We ran DFT-r2SCAN on PdPtSi (space group I-4m2, No. 119) and found that its total magnetic moment per atom is 0.00 Bohr magnetons per atom.

We ran DFT-r2SCAN on NaCo(CO3)2 (space group R-3c, No. 167) and found that its total magnetic moment per atom is 0.00 Bohr magnetons per atom.

When YAuH2 (space group P3m1, No. 156) is calculated with DFT-PBE, the total magnetic moment per atom is 0.00 Bohr magnetons per atom.

We ran DFT-r2SCAN on SrCu4As2 (space group R-3m, No. 166) and found that its total magnetic moment per atom is 0.00 Bohr magnetons per atom.

When YbCuAs (space group P6_3/mmc, No. 194) is calculated with DFT-r2SCAN, the total magnetic moment per atom is 0.00 Bohr magnetons per atom.

We ran DFT-HSE06 on CsCu2As (space group I41/amd) and found that its total magnetic moment per atom is 0.00 Bohr magnetons per atom.

We ran DFT-r2SCAN on IrBeB (space group Pmn2_1, No. 31) and found that its total magnetic moment per atom is 0.00 Bohr magnetons per atom.

We ran DFT-PBEsol on LiTcO4 (space group Fd-3m, No. 227) and found that its total magnetic moment per atom is 0.00 Bohr magnetons per atom.

When Ba2TaO3N (space group I4mm, No. 107) is calculated with r2SCAN+rVV10, the total magnetic moment per atom is 0.00 Bohr magnetons per atom.

We ran DFT-r2SCAN on Ac2RuZn (space group P4/mmm, No. 123) and found that its total magnetic moment per atom is 0.10 Bohr magnetons per atom.

When K2S2 (space group P6_3/mmc, No. 194) is calculated with HSEsol, the total magnetic moment per atom is 0.00 Bohr magnetons per atom.

When NiAs-type RhBi is calculated with DFT-PBE, the total magnetic moment per atom is 0.00 Bohr magnetons per atom.

We ran DFT-r2SCAN on KLi2BN2 (space group I4/mmm, No. 139) and found that its total magnetic moment per atom is 0.00 Bohr magnetons per atom.

When Zr2InH2 (space group I4/mmm, No. 139) is calculated with DFT-r2SCAN, the total magnetic moment per atom is 0.00 Bohr magnetons per atom.

We ran DFT-r2SCAN on NaLi2InP2 (space group I-42d) and found that its total magnetic moment per atom is 0.00 Bohr magnetons per atom.

We ran DFT-HSE06 on Sr2LuTa3O11 (space group R-3c, No. 167) and found that its total magnetic moment per atom is 0.00 Bohr magnetons per atom.